Calculated properties

Calculations on Ba2ThO4 (I4/mmm) with DFT-HSE06 yield a volume of 20 Å3/atom.

With isotropic Eliashberg theory in PBEsol, we obtain for LaIr3Ga2 (P6/mmm) a superconducting critical temperature T_c from the isotropic Eliashberg equations of 9.3 K.